CsCoUS3 in Cmcm
functional: r²SCAN+rVV10
absolute value of the nuclear quadrupole coupling constant of cobalt: 46.7 MHz
highest-frequency Co NQR line: 9.81 MHz

PbCuCmSe3 in Cmcm
functional: HSE
computed band gap: 2.05 eV

BaMoO3 in P4/mmm
functional: r²SCAN+U
log-log slope of magnetic moment versus volume: 0.81
bulk modulus under hydrostatic loading: 175 GPa

BaAl2Si2 in Cmcm
functional: r²SCAN
partial DOS of Ba 5d states at E_F per eV and Ba atom: 0.14
partial DOS of Al 3p states at E_F per eV and Al atom: 0.13
partial DOS of Si 3p states at E_F per eV and Si atom: 0.11

ordered Mg0.5Zn0.5O in C2/m, -3% biaxial strain in the (001) plane
functional: PET-MAD-S 1.6 (machine-learned potential)
strain energy: 20.59 meV atom⁻¹
direction-averaged in-plane stress σ_ip (positive for tension): -12.09 GPa

PdCuAu6 in P4/mmm
functional: r²SCAN
electronic DOS at the Fermi energy: 0.28 per eV per atom

amorphous Ge–Sb–Te (23 at.% Ge, 37 at.% Sb and 40 at.% Te)
functional: r²SCAN+rVV10
remark: a learned potential made the glass
density ρ: 5.80 g/cm³

Nb5MoMn4 in P4/mmm
functional: r²SCAN
electric field gradient V_zz at Mo: 3.60 ×10²¹ V/m²
EFG asymmetry (Mo): 0.00
absolute value of the nuclear quadrupole coupling constant of molybdenum: 1.92 MHz
highest-frequency Mo NQR line: 0.575 MHz

Fr2LiMnH6 in P-3m1
functional: r²SCAN
absolute value of the nuclear quadrupole coupling constant of hydrogen: 0.051 MHz
highest-frequency H NQR line: 0.039 MHz

C12H22N6O10 in P-1
functional: r²SCAN+rVV10
bandgap pressure coefficient α_P: 0.4 meV/GPa
computed V(dE_g/dV): 0.00 eV
computed V(∂E_g^dir/∂V): -0.11 eV
bulk modulus under hydrostatic loading: 13.1 GPa

U4Ir4TlIn in P4/m, +2.25% biaxial strain in the (001) plane
functional: GGA-PBEsol
net magnetic moment μ: 0.31 Bohr magnetons per atom

Ga2B2NAs3 in Cm
functional: r²SCAN
electronic density of states near the Fermi level (within about 0.2 eV): 0.079 states/eV per atom

BiOF in Pnma
functional: r²SCAN shifted to the HSE06 gap
refractive index in the long-wavelength limit: 2.12
ion-clamped dielectric constant: 4.50
index of refraction at 589 nm: 2.18
Δn(λ → ∞): 0.133
birefringence (λ = 589 nm): 0.148
Abbe number: 27
measured: BiOF (zavaritskite, P4/nmm): refractive index = 2.213 (at 589 nm)

β-MnB4O7
functional: r²SCAN+U
energy above the hull (EAH): 31 meV atom⁻¹
density ρ: 3.71 g/cm³

Mn2NiPt8 in C2/m
functional: r²SCAN
absolute value of the spin moment μ_S at the Mn site (SOC included): 3.98 μ_B
absolute value of the spin moment μ_S at the Ni site (SOC included): 0.98 μ_B
net spin moment with SOC: 1.44 μB per formula unit

FeCoNi2 in I4/mmm, +1.2% biaxial strain in the (001) plane
functional: EAM (force field)
mean atomic volume: 11.2 Å^3/atom

Zr contact to 4H-SiC (000-1)
functional: r²SCAN with HSE06 band edges
remark: this method failed its lab check
E_c − E_F at the interface: 0.90 eV
E_F − E_v at the interface: 2.23 eV

CaCeGeO5 in C2/c
functional: r²SCAN + SOC
valence-band spin splitting: 0.00 meV
valence-band spin-splitting strength α_v: 0.00 eV Å
spin splitting Δ_CB: 0.00 meV
conduction-band spin-splitting coefficient α: 0.00 eV Å

Ba2GeS4 in Ama2, on the lattice of Ba2SiS4
functional: HSE
computed band gap: 3.70 eV

SrSnO3/LaLuO3 grown on BaSnO3(001)
functional: a dielectric-dependent hybrid + SOC
VBO (first layer − the second layer): -0.852 eV
computed energy gap of the first layer: 3.928 eV
computed energy gap of the second layer: 6.608 eV

CoRh4 in I4/m
functional: r²SCAN
net magnetic moment μ: 0.71 Bohr magnetons per atom

VZn6 in Fm-3m
functional: r²SCAN
plasma energy ħω_p: 4.70 eV
root-mean-square Fermi velocity: 5.28 ×10⁵ m/s
ρλ: 14.0 ×10⁻¹⁶ Ω m²
spin polarization of the current: -48 %

Cd2SnSiP4 in I-4, p-type conduction
functional: HSE06 + SOC
S (300 K, doping 1e+18 cm⁻³): 533 μV K⁻¹
S (300 K, doping 1e+19 cm⁻³): 342 μV K⁻¹
S (300 K, doping 1e+20 cm⁻³): 179 μV K⁻¹
S (300 K, doping 1e+21 cm⁻³): 63 μV K⁻¹

NiGaV3Se8 in R3m, at 600 K
functional: r²SCAN
cutoff frequency for 50% of the phonon heat transport in 100 nm grains: 43 cm-1
cutoff frequency for 90% of the phonon heat transport in 100 nm grains: 89 cm-1

PuGe3 in P4/mmm
functional: LDA
computed band gap: 0.00 eV

K2InPuO6 in Fm-3m
functional: r²SCAN+U
mean K Bader volume: 17.3 Å³
mean In Bader volume: 11.5 Å³
mean Pu Bader volume: 12.8 Å³
mean O Bader volume: 14.2 Å³

alpha-Al2O3 in R-3c, N(O)–Zr(Al) center
functional: HSE
pair binding energy (> 0 is attractive) for Fermi energy at mid-gap: 0.94 eV
pair binding energy (> 0 is attractive) for Fermi energy at the conduction band edge: -0.55 eV
pair binding energy (> 0 is attractive) for neutral pair from neutral constituents: 4.14 eV

Cu8Ti3 in C2/m
functional: r²SCAN
mean atomic volume: 12.8 Å^3/atom

Rb2GeS3 in C2/m
functional: r²SCAN+rVV10
net magnetic moment μ: 0.00 Bohr magnetons per atom

CaRhSn in P4/nmm
functional: r²SCAN
remark: metallic, and in good metals electrons carry most of the heat
Pugh's ratio B/G: 2.00
longitudinal wave velocity: 4.16 km s⁻¹
transverse wave speed c_T: 2.28 km s⁻¹
average acoustic velocity: 2.54 km s⁻¹
Θ_D: 265 K
minimum lattice thermal conductivity κ_min: 0.60 W/(m·K)

C4H4CdN4O6 in P2_1/c
functional: r²SCAN+rVV10
Pugh's ratio B/G: 4.20
longitudinal wave velocity: 3.53 km s⁻¹
transverse wave speed c_T: 1.50 km s⁻¹
average acoustic velocity: 1.70 km s⁻¹
Θ_D: 229 K
minimum lattice thermal conductivity κ_min: 0.74 W/(m·K)

TlTaWO6 in Ima2
functional: r²SCAN+rVV10
B_0: 101 GPa